First-principles data

According to r2SCAN, Co₀.₅₃Fe₀.₂₇Si₀.₀₈B₀.₁₂ glass (remark: a learned potential made the glass) has a material density of 7.85 g/cm³.